According to r²SCAN, rhombohedral KCu2Mo2Cl9 (No. 155) has a unit cell volume (hexagonal axes, 42 atoms) of 1086 Å³.
At the r²SCAN level, inverse spinel nickel cobaltite (No. 74) shows a unit cell volume of 264.6 Å³ and a number of formula units Z of 4.
At the PBEsol+D3(BJ) level, tetragonal AgPF4 (No. 123) shows a unit cell volume (Z = 1) of 73.28 Å³.
According to r²SCAN+rVV10, monoclinic RbNiO2 (No. 12) has a unit cell volume of 300.5 Å³ and a number of atoms in the cell of 16.
At the r²SCAN+rVV10 level, NiTa7 (P4/mmm) shows a unit cell volume (8 atoms) of 135.2 Å³.
According to RPBE+D3, β-lithium nitride (No. 194) has a unit cell volume (Z = 2) of 66.92 Å³ and a volume per atom of 8.364 Å³.
At the SCAN+rVV10 level, tetragonal Ti4AuGa3 (No. 123) (remark: doubtful: the cell may not be fully relaxed) shows a unit cell volume (8 atoms) of 123.4 Å³.
According to GGA-PBEsol, hexagonal chromium(II) selenide (No. 186) has a unit cell volume of 93.33 Å³, a number of atoms in the cell of 4 and a volume per atom of 23.33 Å³.
According to GGA-PBEsol, GaPb (C2/m) has a unit cell volume (Z = 4) of 192.7 Å³.
At the r²SCAN level, rhombohedral Cs20K6Si6O25 (No. 146) shows a unit cell volume (hexagonal axes, Z = 3) of 4237 Å³.
According to GGA-PBEsol, tetragonal Na2TlPSe4 (No. 121) has a unit cell volume (16 atoms) of 438.3 Å³.
At the r²SCAN level, orthorhombic Co4SSe2Te (No. 21) shows a unit cell volume of 819.6 Å³ and a number of atoms in the cell of 48.